Calculated properties

We ran r²SCAN+rVV10 with HSE06 band edges on interstitial Ti (Ti_i) in Ba3TiS5 in I4/mcm, No. 140 (at the chemical potential limit most favorable to the defect) (remark: further charges may be stable) and found that its formation energy ΔEf with the Fermi level at the center of the bandgap is 2.29 eV.
We ran r²SCAN with HSE06 band edges on substitutional C on the P site (C_P) in Ca5Al2P6 in Pbam, No. 55 (Wyckoff site 4g, x = 0.16, y = 0.81, z = 0, growth conditions minimizing the defect's E_form) (remark: further charges may be stable) and found that its formation energy ΔEf with the Fermi level at the center of the bandgap is 2.86 eV.
When substitutional Co on the Ga site (Co_Ga) in Ag2Ga2TeS3 in C2, No. 5 (at the chemical potential limit most favorable to the defect) is calculated with r²SCAN with HSE06 band edges, the formation energy ΔEf with the Fermi level at the center of the bandgap is 0.56 eV.
When a vacancy on the Rb sublattice (V_Rb) in CsRb2CdH5 in I4/mcm, No. 140 (chemical potentials set by the host's decomposition products) is calculated with r²SCAN with HSE06 band edges (remark: further charges may be stable), the formation energy ΔEf with the Fermi level at the center of the bandgap is 1.45 eV.